orthorhombic CaMgAuGa in Amm2, #38 | DFT-r2SCAN | mean Bader charge (Ca): 1.36 e | mean Bader charge (Mg): 1.38 e | mean Bader charge (Au): -2.23 e | mean Bader charge (Ga): -0.52 e
hexagonal LaPd$_3$Au$_2$ in P6/mmm, #191 | DFT-r2SCAN | states at the Fermi level: 0.38 per eV per atom